Calculated properties

Ge₅O₂₀Si₂Sn₃ [P2] by r2SCAN -> cell volume (30 atoms) 292.8 Å³
La2Pt2SiGe3 [Amm2] by PBEsol -> conventional cell volume 325.0 Å³, number of formula units Z 2
Ru-Ir compound Ru₂Ir [Immm] by MACE-MPA-0 (machine-learned potential) -> conventional cell volume 85.24 Å³, number of atoms in the cell 6
cesium terbium erbium sulfide Cs₃TbEr₂S₆ [C2/m] by r²SCAN+rVV10 -> volume of the conventional unit cell 677.8 Å³, number of atoms in the cell 24
zirconium tungsten ruthenium silicide Zr₃WRu₂Si₃ [Amm2] by MS2 -> cell volume (Z = 2) 287.5 Å³
tetragonal pentamolybdenum trisilicide [I4/mcm] by LDA -> unit cell volume 441.9 Å³, number of atoms in the cell 32
Rh-Zn compound RhZn₄ [I4/m] by r2SCAN -> cell volume V 136.1 Å³, number of atoms in the cell 10, volume per atom 13.61 Å³
RbGdIn2I6 [R3] by HSE06 -> cell volume (hexagonal axes) 1498 Å³, number of atoms in the cell 30
lanthanum palladium indium silicide LaPdIn₂Si [Imm2] by optB88-vdW -> unit cell volume (10 atoms) 228.6 Å³
rock-salt CsCl [Fm-3m] by LDA -> unit cell volume 304.3 Å³, number of atoms in the cell 8
barium strontium technetium oxide BaSrTc₂O₆ [I4/mmm] by HSE06 -> cell volume V 759.0 Å³, number of atoms in the cell 60
Au-In compound AuIn₂ [Pnma] by PBEsol -> unit cell volume 263.5 Å³, number of formula units Z 4